Crystal & Space group & Functional & Result \\
\hline
Mn2FeSe4 & C2/m & DFT-r2SCAN & energy above the convex hull 36 meV atom⁻¹; cohesive energy 3.70 eV/atom; electronic density of states at the Fermi level N(E$_F$) 0.29 per eV per atom; band-structure Sommerfeld coefficient γ$_{band}$ 4.83 mJ/(mol K²); density 5.74 g/cc \\
barium silver germanide (Ba$_8$Ag$_2$Ge) & Cm, no. 8 & DFT-r2SCAN & energy above the convex hull 78 meV atom⁻¹; cohesive energy 2.55 eV/atom; electronic density of states at the Fermi level N(E$_F$) 0.72 per eV per atom; band-structure Sommerfeld coefficient γ$_{band}$ 18.6 mJ/(mol K²); density 4.26 g/cc \\
CaPdBi intermetallic & F-43m, no. 216 & r²SCAN+rVV10 & energy above the convex hull 54 meV atom⁻¹; cohesive energy 3.84 eV/atom; electronic density of states at the Fermi level N(E$_F$) 0.71 per eV per atom; band-structure Sommerfeld coefficient γ$_{band}$ 5.07 mJ/(mol K²); density 7.80 g/cc; formation enthalpy with spin-orbit coupling -0.752 eV/atom \\
KCu2Cl4 & Fddd & r²SCAN+U+rVV10 & energy above the convex hull 76 meV atom⁻¹; electronic density of states at the Fermi level N(E$_F$) 0.75 per eV per atom; band-structure Sommerfeld coefficient γ$_{band}$ 12.46 mJ/(mol K²); density 3.08 g/cc \\
F1 H4 In1 & C2/c, no. 15 & r²SCAN+rVV10 & energy above the convex hull 77 meV atom⁻¹; cohesive energy 2.70 eV/atom; electronic density of states at the Fermi level N(E$_F$) 0.03 per eV per atom; band-structure Sommerfeld coefficient γ$_{band}$ 0.48 mJ/(mol K²); density 2.32 g/cc \\
CoNi$_4$Ru intermetallic & C2/m, no. 12 & DFT-r2SCAN & energy above the convex hull 65 meV atom⁻¹; cohesive energy 4.88 eV/atom; electronic density of states at the Fermi level N(E$_F$) 0.68 per eV per atom; band-structure Sommerfeld coefficient γ$_{band}$ 9.60 mJ/(mol K²); density 9.71 g/cc \\
rubidium gold fluoride (Rb$_6$Au$_4$F) & P4/mnc, no. 128 & DFT-r2SCAN & energy above the convex hull 11 meV atom⁻¹; cohesive energy 2.49 eV/atom; electronic density of states at the Fermi level N(E$_F$) 0.35 per eV per atom; band-structure Sommerfeld coefficient γ$_{band}$ 9.0 mJ/(mol K²); density 5.61 g/cc; formation enthalpy with spin-orbit coupling -0.723 eV/atom \\
ScTiIn$_2$ intermetallic & P4/mmm, no. 123 & DFT-r2SCAN & energy above the convex hull 0.0 meV atom⁻¹; cohesive energy 3.81 eV/atom; electronic density of states at the Fermi level N(E$_F$) 0.25 per eV per atom; band-structure Sommerfeld coefficient γ$_{band}$ 2.36 mJ/(mol K²); density 6.43 g/cc \\
Ba$_8$IrAg$_2$ intermetallic & C2/m, no. 12 & r²SCAN+rVV10 & energy above the convex hull 52 meV atom⁻¹; cohesive energy 3.02 eV/atom; electronic density of states at the Fermi level N(E$_F$) 0.66 per eV per atom; band-structure Sommerfeld coefficient γ$_{band}$ 17.2 mJ/(mol K²); density 4.56 g/cc; formation enthalpy with spin-orbit coupling -0.126 eV/atom \\
ZnSn$_4$ intermetallic & I4/mmm, no. 139 & DFT-r2SCAN & energy above the convex hull 169 meV atom⁻¹; cohesive energy 2.73 eV/atom; electronic density of states at the Fermi level N(E$_F$) 0.44 per eV per atom; band-structure Sommerfeld coefficient γ$_{band}$ 5.25 mJ/(mol K²); density 6.76 g/cc; formation enthalpy with spin-orbit coupling 0.171 eV/atom \\
orthorhombic In4NiRhSc2 & Amm2 & DFT-r2SCAN & energy above the convex hull 39 meV atom⁻¹; cohesive energy 4.00 eV/atom; electronic density of states at the Fermi level N(E$_F$) 0.54 per eV per atom; band-structure Sommerfeld coefficient γ$_{band}$ 10.24 mJ/(mol K²); density 7.53 g/cc \\
cerium nickel zinc silicide (Ce$_2$Ni$_3$ZnSi$_4$) & P-4m2, no. 115 & DFT-r2SCAN & energy above the convex hull 0.0 meV atom⁻¹; cohesive energy 4.97 eV/atom; electronic density of states at the Fermi level N(E$_F$) 0.68 per eV per atom; band-structure Sommerfeld coefficient γ$_{band}$ 16.1 mJ/(mol K²); density 6.69 g/cc \\
calcium tin fluoride (Ca$_{10}$Sn$_6$F) & I-42m, no. 121 & DFT-r2SCAN & energy above the convex hull 5 meV atom⁻¹; cohesive energy 3.50 eV/atom; electronic density of states at the Fermi level N(E$_F$) 0.67 per eV per atom; band-structure Sommerfeld coefficient γ$_{band}$ 26.9 mJ/(mol K²); density 3.74 g/cc; formation enthalpy with spin-orbit coupling -1.075 eV/atom \\
Ca2MgSn2 & P4/mbm & DFT-r2SCAN & energy above the convex hull 82 meV atom⁻¹; cohesive energy 3.09 eV/atom; electronic density of states at the Fermi level N(E$_F$) 0.33 per eV per atom; band-structure Sommerfeld coefficient γ$_{band}$ 3.95 mJ/(mol K²); density 3.97 g/cc; formation enthalpy with spin-orbit coupling -0.609 eV/atom \\
Mn2Al5 & P63/mmc & DFT-r2SCAN & energy above the convex hull 12 meV atom⁻¹; cohesive energy 3.72 eV/atom; electronic density of states at the Fermi level N(E$_F$) 0.28 per eV per atom; band-structure Sommerfeld coefficient γ$_{band}$ 4.62 mJ/(mol K²); density 3.97 g/cc \\
Au5 Bi2 Si2 & P-1, no. 2 & DFT-r2SCAN & energy above the convex hull 92 meV atom⁻¹; cohesive energy 3.37 eV/atom; electronic density of states at the Fermi level N(E$_F$) 0.30 per eV per atom; band-structure Sommerfeld coefficient γ$_{band}$ 6.30 mJ/(mol K²); density 12.4 g/cc; formation enthalpy with spin-orbit coupling 0.083 eV/atom \\